Simulation summary

Cu2MgSiSe4 (space group I-42m, No. 121) by GW (G0W0 from r2SCAN) → Z(VBM) 0.72, quasi-particle pole strength at the conduction band bottom 0.79
Ca2AuSb (space group Fm-3m, No. 225) by GW (G0W0 from r2SCAN) → Z(VBM) 0.74, quasi-particle pole strength at the conduction band bottom 0.75
2H-cuprous chromite by GW (G0W0 from r2SCAN) → Z(VBM) 0.68, quasi-particle pole strength at the conduction band bottom 0.72